First-principles data

| Compound | Symmetry | Theory | Remark | Result |
|---|---|---|---|---|
| Ba$_2$RuMnO$_6$ | C2/m, monoclinic | PBE+U | other calculations of this phase find no net moment | net moment 1.66 μB/formula unit |
| europium(II) phosphate | R$\bar{3}$m, rhombohedral | DFT (PBE) | - | magnetic moment 21.00 μB per formula unit |
| MnAu$_6$Zn$_2$ | C2/c, monoclinic | r2SCAN meta-GGA | - | total spin moment 0.00 μB/formula unit |
| Ag$_2$TeSe$_2$S | Cmc2$_1$, orthorhombic | HSEsol | - | magnetic moment per formula unit 0.00 μB |
| Fe2CuGe | P63/mcm | r2SCAN meta-GGA | - | M$_{tot}$ per f.u. 5.22 μ_B |
| NbGaSi | Fdd2, orthorhombic | r2SCAN meta-GGA | - | magnetic moment 0.00 μB per formula unit |
| Eu$_2$Cu$_6$P$_5$ | I4/mmm, tetragonal | r2SCAN meta-GGA | - | net moment 13.59 μB/formula unit |
| UPt$_2$Sn | P6$_3$/mmc, hexagonal | BEEF-vdW | other calculations of this phase find no net moment | magnetic moment 2.35 μB/formula unit |